BaMgSeSO8 in R3; DFT-PBEsol; unit cell volume (hexagonal axes, 36 atoms) 471.5 Å³
TiSiB in Pnma; DFT-r2SCAN; unit cell volume 129.0 Å³; number of atoms in the cell 12
K2LaInBr6 in P21/c; r²SCAN+rVV10; unit cell volume 721.6 Å³; number of atoms in the cell 20
In3AlN4 in Pm; DFT-PBE; unit cell volume 116.0 Å³; number of atoms in the cell 8
La3Rh4In4 in Immm; DFT-r2SCAN; unit cell volume (22 atoms) 495.9 Å³
Zn3HgSe4 in P-43m; Stillinger-Weber (force field); unit cell volume (8 atoms) 191.9 Å³
GaAlB2O6 in C2/c; DFT-r2SCAN; unit cell volume 310.0 Å³; number of formula units Z 4
gray tin (elemental tin); DFT-r2SCAN; unit cell volume 282.9 Å³; number of atoms in the cell 8
Mg2SeTe in R-3m; DFT-PBEsol; unit cell volume (hexagonal axes) 275.4 Å³; number of formula units Z 3
Sr3Mg2Zn7 in C2/m; PET-OMAD-S (machine-learned potential); unit cell volume 506.6 Å³; number of atoms in the cell 24
Ba2Sr2Zr5O14 in Cmmm; DFT-r2SCAN; unit cell volume (46 atoms) 664.2 Å³
ScZr3O in Pm-3m; SOGGA11; unit cell volume 94.19 Å³; number of formula units Z 1
marcasite-type FeSe2 in Pnnm; PBE+D3; unit cell volume 96.54 Å³; number of formula units Z 2
AuTlO2 in R-3m; PET-MAD-S 1.6 (machine-learned potential); unit cell volume (hexagonal axes) 175.0 Å³; number of formula units Z 3
KNbSe3 in R3m; DFT-r2SCAN; unit cell volume (hexagonal axes) 414.9 Å³; number of atoms in the cell 15; volume per atom 27.66 Å³
La2Cu2O5 in Pbam; DFT-HSE06; unit cell volume (Z = 2) 223.6 Å³
PbSiSb2 in R3m; DFT-PBEsol; unit cell volume (hexagonal axes) 380.2 Å³; number of formula units Z 3
ZrNb3Si4 in Pmm2; DFT-PBE; unit cell volume (Z = 1) 131.9 Å³
C2H12Tl2N2 in P21/c; r²SCAN+D4+SOC; unit cell volume (Z = 2) 394.3 Å³
silicon(IV) oxide (SiO2) in Fd-3m; AM05; unit cell volume 412.2 Å³; number of formula units Z 8; volume per atom 17.17 Å³
MgMo6S8 in R-3; DFT-r2SCAN; unit cell volume (hexagonal axes, Z = 3) 820.4 Å³
Dy4MgAl3B16 in Pmm2; DFT-r2SCAN; unit cell volume 246.7 Å³; number of atoms in the cell 24
C15H14InNOS in P-1; r²SCAN+rVV10; unit cell volume 664.0 Å³; number of atoms in the cell 66; volume per atom 10.06 Å³
platinum dialuminide (PtAl2) in I4/mmm; PW91; unit cell volume 92.94 Å³; number of formula units Z 2; volume per atom 15.49 Å³